DFT results

crystal; symmetry; functional; L* value; CIELAB a*; CIE 1976 b* coordinate; colour coordinate C* (CIELAB)
Ca8ZnGa2; C2/m; r²SCAN; 79; -1; -2; 2
K9O2Br3F; P-3m1; r²SCAN+rVV10; 16; -4; -16; 17
Ti4O3N; Pm-3m; r²SCAN; 93; -2; 3; 4
Y2Pt2Ge; C2/c; r²SCAN; 76; -2; 10; 10
TaNb2Ge6; C222; r²SCAN; 81; 0.00; 1; 1
RbK2Te3; Cmcm; r²SCAN+rVV10; 61; 5; 22; 23
PtCu2Au; Fm-3m; r²SCAN; 82; 0.00; 8; 8
Rh2IrZn5; I4/mmm; r²SCAN; 81; -3; 3; 4
Fe2RhCu; Cmmm; r²SCAN; 82; 0.00; 2; 2
HfCo2Ni; P4/mmm; r²SCAN; 82; -2; 1; 3
ZrAl3; Pmmn; r²SCAN; 78; -1; -3; 3
ScFe2Ga2C; P4/mmm; r²SCAN; 71; 3; -2; 3
Ca3Ni2Zn2P4; P-3m1; r²SCAN; 60; -3; -2; 3
Ba2AgIn2; C2/m; r²SCAN; 73; 5; 0.00; 5
GeTe3; Pmm2; r²SCAN+rVV10; 87; -4; -6; 7
Sr3Ca4Sn3N2; Cmmm; r²SCAN; 67; -1; 1; 1